{"formula": "Ga3IrSc3", "sg": "C2/m", "xc": "r2SCAN meta-GGA", "Im ε_inter at ħω = 0.5 eV": 53, "Im ε_inter at ħω = 0.75 eV": 40, "Im ε_inter at ħω = 1 eV": 35, "Im ε_inter at ħω = 1.25 eV": 30, "Im ε_inter at ħω = 1.5 eV": 23, "Im ε_inter at ħω = 2 eV": 16}
{"formula": "CaCu2GaAl", "sg": "P4/nmm", "xc": "r2SCAN meta-GGA", "Im ε_inter at ħω = 3 eV": 3.9, "Im ε_inter at ħω = 5 eV": 6.2}
{"formula": "Hf5S8", "sg": "C2/m", "xc": "r2SCAN meta-GGA", "Im ε_inter at ħω = 3 eV": 4.8, "Im ε_inter at ħω = 5 eV": 5.1}
{"formula": "Zr3TaSi2", "sg": "Fmm2", "xc": "r2SCAN meta-GGA", "Im ε_inter at ħω = 0.5 eV": 53, "Im ε_inter at ħω = 0.75 eV": 42, "Im ε_inter at ħω = 1 eV": 34, "Im ε_inter at ħω = 1.25 eV": 30, "Im ε_inter at ħω = 1.5 eV": 28, "Im ε_inter at ħω = 2 eV": 22}